DFT results

Formula	Symmetry	Functional	Calculated electronic band gap of a single layer [eV]
UIClF	R3m	HSE06 hybrid DFT	2.78
YSeI	Pmmn	HSE06 hybrid DFT	3.28
BiSe2	C2/m	HSE06 hybrid DFT	1.56
copper ditelluride	#164	r²SCAN+rVV10	0.00
RbAl(NH₂)₄	#85	HSE06 hybrid DFT	4.23